1. zinc telluride (P6$_{3}$mc), at p = 4 GPa: HSE06 volume strain ε$_{V}$ -6.931 %
2. Nb$_{3}$Si$_{5}$C$_{8}$ (P3m1), at p = 6 GPa: r²SCAN volume strain ε$_{V}$ -2.734 %
3. Cs$_{2}$AuCdI (P4/nmm), at p = 4 GPa: GGA-PBEsol volume strain ε$_{V}$ -25.93 %
4. Fe$_{5}$B$_{2}$Si (I4/mcm), at p = 6 GPa: GGA-PBEsol volume strain ε$_{V}$ -2.632 %